Simulation summary

When ordered Ba₀.₅Ca₀.₅Br₂ [#13] is calculated with r2SCAN+rVV10, the principal EFG component V_zz at the Ba site is -3.29 ×10²¹ V/m², the asymmetry parameter η of the Ba EFG tensor is 0.61, the Ba NQCC (absolute value) is 18.8 MHz, the highest pure quadrupole resonance frequency of barium is 9.96 MHz, the principal EFG component V_zz at the Ca site is -1.12 ×10²¹ V/m² and the asymmetry parameter η of the Ca EFG tensor is 0.99.
We ran r2SCAN on Sr₂CeCu₂S₅ (strontium cerium copper sulfide) [#12] and found that its principal EFG component V_zz at the Sr site is 4.08 ×10²¹ V/m², its asymmetry parameter η of the Sr EFG tensor is 0.16, its Sr NQCC (absolute value) is 30.1 MHz, its highest pure quadrupole resonance frequency of strontium is 5.00 MHz, its principal EFG component V_zz at the Cu site is 1.74 ×10²¹ V/m² and its asymmetry parameter η of the Cu EFG tensor is 0.22.
When C₆H₁₆Cl₄N₂Pb [#14] is calculated with r2SCAN+rVV10, the principal EFG component V_zz at the N site is 2.05 ×10²¹ V/m², the asymmetry parameter η of the N EFG tensor is 0.25, the N NQCC (absolute value) is 1.01 MHz, the highest pure quadrupole resonance frequency of nitrogen is 0.825 MHz, the principal EFG component V_zz at the Pb site is -6.74 ×10²¹ V/m² and the asymmetry parameter η of the Pb EFG tensor is 0.62.
We ran r2SCAN+rVV10 on C₈H₅FeNO₂S [#2] and found that its principal EFG component V_zz at the N site is -6.65 ×10²¹ V/m², its asymmetry parameter η of the N EFG tensor is 0.40, its N NQCC (absolute value) is 3.29 MHz, its highest pure quadrupole resonance frequency of nitrogen is 2.80 MHz, its principal EFG component V_zz at the Fe site is 8.72 ×10²¹ V/m² and its asymmetry parameter η of the Fe EFG tensor is 0.39.
When CaAg₄Au₄ intermetallic [#139] is calculated with r2SCAN, the principal EFG component V_zz at the Ca site is -2.42 ×10²¹ V/m², the asymmetry parameter η of the Ca EFG tensor is 0.00, the Ca NQCC (absolute value) is 2.39 MHz, the highest pure quadrupole resonance frequency of calcium is 0.511 MHz, the principal EFG component V_zz at the Ag site is 5.72 ×10²¹ V/m² and the asymmetry parameter η of the Ag EFG tensor is 0.27.
We ran r2SCAN+rVV10 on C₁₃H₁₂N₄O [#2] and found that its principal EFG component V_zz at the O site is -15.2 ×10²¹ V/m², its asymmetry parameter η of the O EFG tensor is 0.13, its O NQCC (absolute value) is 9.41 MHz and its highest pure quadrupole resonance frequency of oxygen is 2.81 MHz.
When Ba₆MgAg₃ intermetallic [#11] is calculated with r2SCAN, the principal EFG component V_zz at the Mg site is 0.45 ×10²¹ V/m², the asymmetry parameter η of the Mg EFG tensor is 0.97, the Mg NQCC (absolute value) is 2.17 MHz and the highest pure quadrupole resonance frequency of magnesium is 0.578 MHz.
When KRhPu₂S₄ (potassium rhodium plutonium sulfide) [#63] is calculated with r2SCAN, the principal EFG component V_zz at the K site is -0.71 ×10²¹ V/m², the asymmetry parameter η of the K EFG tensor is 0.01, the K NQCC (absolute value) is 1.03 MHz, the highest pure quadrupole resonance frequency of potassium is 0.517 MHz, the principal EFG component V_zz at the Rh site is -7.27 ×10²¹ V/m² and the asymmetry parameter η of the Rh EFG tensor is 0.85.
When C₂H₆NI₂ [#2] is calculated with r2SCAN+rVV10, the principal EFG component V_zz at the N site is -1.58 ×10²¹ V/m², the asymmetry parameter η of the N EFG tensor is 0.76, the N NQCC (absolute value) is 0.779 MHz and the highest pure quadrupole resonance frequency of nitrogen is 0.733 MHz.
When LaMgIrGe2 [I-4m2] is calculated with r2SCAN, the principal EFG component V_zz at the La site is -0.73 ×10²¹ V/m², the asymmetry parameter η of the La EFG tensor is 0.00, the La NQCC (absolute value) is 3.64 MHz, the highest pure quadrupole resonance frequency of lanthanum is 0.780 MHz, the principal EFG component V_zz at the Mg site is 0.38 ×10²¹ V/m² and the asymmetry parameter η of the Mg EFG tensor is 0.00.
When Y₈Ge₃Te₄Se [#166] is calculated with r2SCAN+rVV10, the principal EFG component V_zz at the Ge site is -0.95 ×10²¹ V/m², the asymmetry parameter η of the Ge EFG tensor is 0.71, the Ge NQCC (absolute value) is 4.52 MHz, the highest pure quadrupole resonance frequency of germanium is 0.722 MHz, the principal EFG component V_zz at the Se site is 0.65 ×10²¹ V/m² and the asymmetry parameter η of the Se EFG tensor is 0.00.
We ran r2SCAN on ScGe [Cmcm] and found that its principal EFG component V_zz at the Sc site is -0.44 ×10²¹ V/m², its asymmetry parameter η of the Sc EFG tensor is 0.01, its Sc NQCC (absolute value) is 2.36 MHz, its highest pure quadrupole resonance frequency of scandium is 0.505 MHz, its principal EFG component V_zz at the Ge site is -8.62 ×10²¹ V/m² and its asymmetry parameter η of the Ge EFG tensor is 0.06.
We ran r2SCAN+rVV10 on Tl₃LaY₂S₆ (thallium lanthanum yttrium sulfide) [#12] and found that its principal EFG component V_zz at the La site is 6.30 ×10²¹ V/m², its asymmetry parameter η of the La EFG tensor is 0.22, its La NQCC (absolute value) is 31.4 MHz, its highest pure quadrupole resonance frequency of lanthanum is 6.69 MHz, its principal EFG component V_zz at the Y site is 1.61 ×10²¹ V/m² and its asymmetry parameter η of the Y EFG tensor is 0.19.
When Ta₂La₃P₂N₄ [#139] is calculated with r2SCAN, the principal EFG component V_zz at the Ta site is 50.2 ×10²¹ V/m², the asymmetry parameter η of the Ta EFG tensor is 0.00, the Ta NQCC (absolute value) is 3849 MHz, the highest pure quadrupole resonance frequency of tantalum is 825 MHz, the principal EFG component V_zz at the N site is 3.27 ×10²¹ V/m² and the asymmetry parameter η of the N EFG tensor is 0.35.
When Ca₂Pt₄Ga₃Ge (calcium platinum gallium germanide) [#115] is calculated with r2SCAN, the principal EFG component V_zz at the Ca site is 1.37 ×10²¹ V/m², the asymmetry parameter η of the Ca EFG tensor is 0.23, the Ca NQCC (absolute value) is 1.36 MHz, the highest pure quadrupole resonance frequency of calcium is 0.289 MHz, the principal EFG component V_zz at the Ge site is -5.24 ×10²¹ V/m² and the asymmetry parameter η of the Ge EFG tensor is 0.00.
When NaLiNpSe₃ (sodium lithium neptunium selenide) [#11] is calculated with r2SCAN+rVV10, the principal EFG component V_zz at the Na site is 0.198 ×10²¹ V/m², the asymmetry parameter η of the Na EFG tensor is 0.58, the Na NQCC (absolute value) is 0.499 MHz, the highest pure quadrupole resonance frequency of sodium is 0.263 MHz, the principal EFG component V_zz at the Li site is 0.04 ×10²¹ V/m² and the asymmetry parameter η of the Li EFG tensor is 0.38.